Calculations on ScO (space group Pmmn, #59) with r2SCAN meta-GGA yield a phonon energy below which half of the resistivity at 77 K lies of 22 meV.

Calculations on Hf2Ga (space group I4/mcm, #140) with r2SCAN meta-GGA yield a phonon energy below which half of the resistivity at 77 K lies of 12 meV.

Calculations on Y2NiRu3 (space group R-3m) with r2SCAN meta-GGA yield a phonon energy below which half of the resistivity at 77 K lies of 14 meV.

With r2SCAN meta-GGA, we obtain for HfZr2B6 (space group P6/mmm, #191) a phonon energy below which half of the resistivity at 77 K lies of 25 meV.

Calculations on C15 LaNi2 with r2SCAN meta-GGA yield a phonon energy below which half of the resistivity at 77 K lies of 4.8 meV.

With r2SCAN meta-GGA, we obtain for Sc4P3Se (space group Cmmm) a phonon energy below which half of the resistivity at 77 K lies of 22 meV.

With PBEsol with spin–orbit coupling, we obtain for HfZr2C3 (space group P-3m1) a phonon energy below which half of the resistivity at 77 K lies of 19 meV.

Calculations on Zr3O (space group P6_322, #182) with r2SCAN meta-GGA yield a phonon energy below which half of the resistivity at 77 K lies of 14 meV.

Calculations on BaRu2P2 (space group I4/mmm) with r2SCAN meta-GGA yield a phonon energy below which half of the resistivity at 77 K lies of 13 meV.